DFT results

HSE06 + spin-orbit coupling run on Na(H3PO4)(HSO4) (P21, monoclinic), hole carriers (remark: The holes are so heavy that they may hop rather than move in bands, which the calculation assumes) finished: thermoelectric power at room temperature and a carrier density of 1e+18 cm⁻³ = 800 uV/K, thermoelectric power at room temperature and a carrier density of 1e+19 cm⁻³ = 601 uV/K, thermoelectric power at room temperature and a carrier density of 1e+20 cm⁻³ = 403 uV/K, thermoelectric power at room temperature and a carrier density of 1e+21 cm⁻³ = 204 uV/K